Simulation summary

Fm-3m Ag(111) on R-3m NaYS2(0001), fit 2 was studied in r²SCAN+rVV10 (remark: this method failed a lab check: work of separation), where its work of separation equals 0.418 J m⁻².
Within r²SCAN+rVV10, Fm-3m PbS(100) on F-43m InP(100) is found to have a work of separation of 0.795 J m⁻², a shortest interatomic distance across the interface of 2.76 angstrom and an interface dipole barrier of -0.544 eV.
a film of Ia-3 Lu2O3(110) on I-43d Bi4Si3O12(110) was studied in r²SCAN+rVV10, where its work of separation equals 1.53 J m⁻², its shortest interatomic distance across the interface equals 2.15 angstrom and its interface dipole barrier equals -0.99 eV.
Within r²SCAN+rVV10, P-3m1 HfS2(0001) on P-4m2 HgCdTe2(100) [zincblende (110)] is found to have a work of separation of 0.20 J m⁻², a shortest interatomic distance across the interface of 3.54 angstrom and an interface dipole barrier of 0.18 eV.
a film of P4mm BaTiO3(100) on R-3m MgAl2Se4(0001) was studied in r²SCAN+rVV10, where its work of separation equals 0.314 J m⁻², its shortest interatomic distance across the interface equals 3.13 angstrom and its interface dipole barrier equals 0.309 eV.
a film of P63mc MoN(10-10) on Fd-3m Si(110) was studied in r²SCAN+rVV10 (remark: this method failed a lab check: work of separation), where its work of separation equals 3.11 J m⁻².
Within r²SCAN+rVV10, a film of Fm-3m CaF2(111) on P63/mmc GaSe(0001) is found to have a work of separation of 0.311 J m⁻², a shortest interatomic distance across the interface of 3.36 angstrom and an interface dipole barrier of 0.361 eV.
Within r²SCAN+rVV10, a film of Pm-3m NdB6(111) on Im-3m Li(110) is found to have a work of separation of 1.53 J m⁻², a shortest interatomic distance across the interface of 2.23 angstrom and a contact potential difference Φ(film) − Φ(substrate) of 0.93 eV.
a film of I41/amd Mo2N(100) on Pm-3m BaSnO3(100), coincidence cell 2 was studied in r²SCAN+rVV10 (remark: this method failed a lab check: work of separation), where its work of separation equals 3.11 J m⁻².
a film of Pnma P2O5(100) on Fm-3m CaO(100) was studied in r²SCAN+rVV10, where its work of separation equals 0.190 J m⁻², its shortest interatomic distance across the interface equals 2.57 angstrom and its interface dipole barrier equals -0.0560 eV.
Within r²SCAN+rVV10, a film of Im-3m Na(110) on P6/mmm TiB2(10-12), coincidence cell 2 is found to have a work of separation of 1.67 J m⁻², a shortest interatomic distance across the interface of 2.66 angstrom and a contact potential difference Φ(film) − Φ(substrate) of -2.18 eV.
Within r²SCAN+rVV10, a film of Cmc21 SrBi2Ta2O9(100) on Cmce Bi2TeO6(010) is found to have a work of separation of 2.84 J m⁻², a shortest interatomic distance across the interface of 2.30 angstrom and an interface dipole barrier of 0.37 eV.
Within r²SCAN+rVV10, a film of F-43m AlAs(110) on I-42d ZnSnAs2(110) is found to have a work of separation of 1.73 J m⁻², a shortest interatomic distance across the interface of 2.45 angstrom and an interface dipole potential step of 0.00 eV.
Within r²SCAN+rVV10, a film of Pnma GaO2H(100) on I4/mmm Sr4P2O(101) is found to have a work of separation of 0.728 J m⁻², a shortest interatomic distance across the interface of 2.12 angstrom and an interface dipole barrier of 0.946 eV.
Within r²SCAN+rVV10, a film of Fm-3m MgS(100) on Pnna GeAsSe(001) is found to have a work of separation of 0.422 J m⁻², a shortest interatomic distance across the interface of 2.95 angstrom and an interface dipole barrier of 0.225 eV.
the interface between CuPd(110) and AlN(11−20) (wurtzite type) was studied in r²SCAN+rVV10 (remark: this method failed its lab check), where its work of separation equals 2.25 J m⁻², its work of adhesion (capped at twice the metal surface energy) equals 2.25 J m⁻² and its wetting angle equals 81 deg.
a film of P6322 Ni3N(0001) on Pm-3m LaZn(111) was studied in r²SCAN+rVV10, where its work of separation equals 3.42 J m⁻², its shortest interatomic distance across the interface equals 2.05 angstrom and its contact potential difference Φ(film) − Φ(substrate) equals 3.11 eV.
a film of R-3m B13C2(0001) on C2/c CaAl4O7(110) was studied in r²SCAN+rVV10 (remark: this method failed a lab check: work of separation), where its work of separation equals 2.48 J m⁻².
Within r²SCAN+rVV10, a film of R-3m BaNiF6(10-10) on P63mc CdSe(11-20) is found to have a work of separation of 0.871 J m⁻², a shortest interatomic distance across the interface of 2.15 angstrom and an interface dipole barrier of 1.40 eV.
Within r²SCAN+rVV10, a film of I4/mmm Na2HgO2(110) on F-43m GaAs(110) is found to have a work of separation of 0.615 J m⁻², a shortest interatomic distance across the interface of 1.92 angstrom and an interface dipole barrier of -2.25 eV.
P63/mmc Pr(0001) on Fm-3m Rb2PtCl6(110) was studied in r²SCAN+rVV10 (remark: this method failed a lab check: work of separation), where its work of separation equals 2.10 J m⁻².
Within r²SCAN+rVV10, a film of P63/mmc Pt2Si3(0001) on Pn-3m Cu2O(111) (remark: this method failed a lab check: work of separation) is found to have a work of separation of 2.23 J m⁻².
the interface between Ru(0001) and Sn-terminated CaSnO3(010) (orthorhombic perovskite type) was studied in r²SCAN+rVV10 (remark: this method failed a lab check: a work of adhesion's change between two substrates), where its work of separation equals 2.37 J m⁻², its work of adhesion (capped at twice the metal surface energy) equals 2.37 J m⁻² and its wetting angle equals 106 deg.
a film of P6/mmm LaCu2(0001) on P6/mmm Li3N(10-10) was studied in r²SCAN+rVV10 (remark: this method failed a lab check: work of separation), where its work of separation equals 1.30 J m⁻².
Within r²SCAN+rVV10, a film of Pm-3m YZn(110) on F-43m HoNiSb(110) (remark: this method failed a lab check: work of separation) is found to have a work of separation of 2.29 J m⁻².
P4/nmm AcOBr(001) on F-43m CdSe(100) was studied in r²SCAN+rVV10, where its work of separation equals 0.50 J m⁻², its shortest interatomic distance across the interface equals 3.00 angstrom and its interface dipole barrier equals 0.17 eV.
Within r²SCAN+rVV10, I-42d ZnGeAs2(110) on C2/m MgMoO4(110) is found to have a work of separation of 0.281 J m⁻², a shortest interatomic distance across the interface of 2.02 angstrom and an interface dipole barrier of 0.423 eV.
a film of Pmmn RuB2(110) on Aem2 Bi2TeO5(100) was studied in r²SCAN+rVV10 (remark: this method failed a lab check: work of separation), where its work of separation equals 1.48 J m⁻².
Pm-3m HoHg(110) on Pnma TiSi(110) was studied in r²SCAN+rVV10, where its work of separation equals 2.40 J m⁻², its shortest interatomic distance across the interface equals 2.60 angstrom and its contact potential difference Φ(film) − Φ(substrate) equals -0.412 eV.
a film of F-43m GaAs(110) on I-42d CuInS2(101), coincidence cell 2 was studied in r²SCAN+rVV10, where its work of separation equals 0.756 J m⁻², its shortest interatomic distance across the interface equals 2.27 angstrom and its interface dipole barrier equals -0.418 eV.
P-3m1 SrMg2Bi2(0001) on C2/m As2Te3(100) was studied in r²SCAN+rVV10, where its work of separation equals 0.35 J m⁻² and its shortest interatomic distance across the interface equals 2.86 angstrom.
a film of Fm-3m Pt(100) on I-42d AgGaSe2(110) was studied in r²SCAN+rVV10 (remark: this method failed a lab check: work of separation), where its work of separation equals 2.37 J m⁻².